- IrLiS2 in P-3m1: mBEEF unit cell volume 61.88 Å³, number of atoms in the cell 4, volume per atom 15.47 Å³
- Na2RbH3 in Immm: rSCAN unit cell volume (12 atoms) 218.3 Å³, volume per atom 18.19 Å³
- Y2Pd5PtSi in Cm: PET-MAD-S 1.6 (machine-learned potential) unit cell volume 316.7 Å³, number of formula units Z 2, volume per atom 17.59 Å³
- NbTiO4 in P2_1: DFT (r2SCAN) unit cell volume (Z = 2) 123.6 Å³, volume per atom 10.30 Å³
- Ni3Ru3MoTi in P4mm: vdW-DF2 unit cell volume 113.3 Å³, number of atoms in the cell 8
- HgSe in Cmc2_1: DFT-LDA unit cell volume (8 atoms) 220.8 Å³
- Ti7Fe13O30 in P1: r2SCAN+U unit cell volume (50 atoms) 524.0 Å³
- Na2PNO6 in Pm: AM05 unit cell volume (Z = 1) 143.1 Å³